{"compound": "TiNi2Zn", "space_group": "Fm-3m", "method": "r²SCAN", "magnetic moment per formula unit [μB]": 0.00}
{"compound": "Cd3ZnS4", "space_group": "No. 121", "method": "r²SCAN", "total spin moment [μB/formula unit]": 0.00}
{"compound": "Fe2PtPd", "space_group": "Pmmm", "method": "GGA-PBEsol", "remark": "another spin order may be lower", "magnetic moment per formula unit [μB]": 6.53}
{"compound": "Hg2CdTe2S", "space_group": "Cmc21", "method": "r2SCAN+rVV10", "magnetic moment per formula unit [μB]": 0.00}